DFT (r2SCAN) run on Al2IrO6 in P42/mnm finished: electronic DOS at the Fermi energy = 0.13 per eV per atom
DFT (r2SCAN) run on Th2Rh2Pb in P4/mbm finished: volume = 23.3 Å³ per atom
r2SCAN+rVV10 run on amorphous tin gallium zinc indium oxide (Sn0.47Ga0.25Zn0.23In0.05O1.62) (remark: a learned potential made the glass) finished: electronic contribution to the dielectric constant = 4.11, ε(0) = 14.5
DFT (r2SCAN) run on DyRh3B2 in P6/mmm, (11-21) surface, ending in half a plane of Rh over DyRh2B2 finished: surface energy σ = 1.93 J/m2